First-principles data

With r2SCAN meta-GGA, we obtain for SrY3Co [Pm-3m] a volume of the conventional unit cell of 158.9 Å³ and a number of atoms in the cell of 5.
With LAK, we obtain for Mg₄KP₃ [R3̄m, No. 166] a cell volume V (hexagonal axes) of 554.6 Å³ and a number of atoms in the cell of 24.
Calculations on NbYN₂O [Pmc2₁, No. 26] with MACE-MPA-0 (machine-learned potential) yield a conventional cell volume (Z = 2) of 134.7 Å³.
Calculations on LaSrO [C2/m, No. 12] with r²SCAN+rVV10 yield a volume of the unit cell (24 atoms) of 896.2 Å³ and a volume per atom of 37.34 Å³.
Calculations on K2H2SSe [P-1] with r2SCAN meta-GGA yield a volume of the unit cell of 293.4 Å³ and a number of formula units Z of 2.
Calculations on AlGaO₃ [Cm, No. 8] with DFT (PBEsol) yield a volume of the conventional unit cell of 199.8 Å³ and a number of atoms in the cell of 20.
Calculations on TiSn2TaSe5S3 [Pm] with r²SCAN+D3(BJ) yield a unit cell volume of 285.0 Å³, a number of formula units Z of 1 and a volume per atom of 23.75 Å³.
Calculations on HgCd₂SeTe₂ [Imm2, No. 44] with HISS yield a volume of the conventional unit cell of 391.4 Å³, a number of atoms in the cell of 12 and a volume per atom of 32.62 Å³.
Calculations on K4La3NpSe8 [R-3m] with r²SCAN+rVV10 yield a conventional cell volume (hexagonal axes, 48 atoms) of 1509 Å³.
With r²SCAN+D4, we obtain for Cu8SeO3 [F-43m] a unit cell volume of 719.3 Å³ and a number of atoms in the cell of 48.
With r2SCAN meta-GGA, we obtain for IrRhCa₂N₂ [Pmmm, No. 47] a cell volume V (Z = 1) of 97.74 Å³.
With r²SCAN+rVV10, we obtain for VCuKRbTe₄ [P2/c, No. 13] a unit cell volume of 537.8 Å³, a number of formula units Z of 2 and a volume per atom of 33.61 Å³.
With r2SCAN meta-GGA, we obtain for IrRhPdO₆ [P3̄1c, No. 163] a conventional cell volume of 191.9 Å³, a number of formula units Z of 2 and a volume per atom of 10.66 Å³.
With r2SCAN meta-GGA, we obtain for ZrBi₂Cu₂O₄SeS [Cmcm, No. 63] a volume of the conventional unit cell (Z = 4) of 661.0 Å³ and a volume per atom of 15.02 Å³.
Calculations on AgCuB₂S₄ [I4̄, No. 82] with DFT (PBEsol) yield a unit cell volume (16 atoms) of 236.0 Å³ and a volume per atom of 14.75 Å³.
Calculations on Sc2Te3 [R-3m] with r²SCAN+rVV10 yield a cell volume (hexagonal axes) of 449.4 Å³ and a number of formula units Z of 3.
With DFT (PBEsol), we obtain for Au₅La₄Ca [P4/mmm, No. 123] a unit cell volume (10 atoms) of 252.4 Å³.
With HSE06 hybrid DFT, we obtain for Ag₂GeTe₃ [Cc, No. 9] a volume of the conventional unit cell of 755.2 Å³ and a number of formula units Z of 4.
With r2SCAN meta-GGA, we obtain for Al₃Ga₂BAs₆ [P3m1, No. 156] a unit cell volume (Z = 1) of 257.7 Å³ and a volume per atom of 21.47 Å³.
Calculations on NbTaLi₂O₆ [R3, No. 146] with MACE-MPA-0 (machine-learned potential) yield a cell volume (hexagonal axes, 30 atoms) of 350.7 Å³.
Calculations on Ir₃Cr [P6₃/mmc, No. 194] with SevenNet-0 (machine-learned potential) yield a cell volume V of 110.8 Å³ and a number of atoms in the cell of 8.
Calculations on trigonal Se with HSE06+D3 yield a unit-cell volume (3 atoms) of 88.68 Å³.
Calculations on InSc₃N₄ [C2/m, No. 12] with TM yield a unit cell volume of 188.1 Å³, a number of atoms in the cell of 16 and a volume per atom of 11.76 Å³.
With SevenNet-l3i5 (machine-learned potential), we obtain for MnPt4 [I4/m] (remark: not the ground state) a unit cell volume of 150.5 Å³ and a number of formula units Z of 2.